| Crystal | Space group | Method | Result |
|---|---|---|---|
| PbSnPd$_{6}$ | Fm$\bar{3}$m, cubic | PBEsol | cell volume V (Z = 4) 514.6 Å³ |
| Sn2GeSeTe2 | P3m1 | MACE-MPA-0 (machine-learned potential) | unit cell volume 180.6 Å³; number of atoms in the cell 6 |
| CoMnF$_{6}$ | R$\bar{3}$, rhombohedral | r2SCAN | volume of the conventional unit cell (hexagonal axes, Z = 3) 275.9 Å³ |
| ZnSnS$_{2}$ | P3m1, trigonal | BEEF-vdW | cell volume 210.9 Å³; number of formula units Z 2 |
| CaPdIn2 | Cmcm | r2SCAN | conventional cell volume (16 atoms) 363.7 Å³ |
| Zn$_{3}$SeTe$_{2}$ | I$\bar{4}$m2, tetragonal | PBEsol+D3 | conventional cell volume 302.4 Å³; number of formula units Z 2 |
| Cd$_{3}$S$_{2}$Te | P3m1, trigonal | r2SCAN | volume of the conventional unit cell (Z = 1) 170.6 Å³; volume per atom 28.43 Å³ |
| Na6BiAs | P4/mmm | r2SCAN | volume of the conventional unit cell (Z = 1) 197.4 Å³ |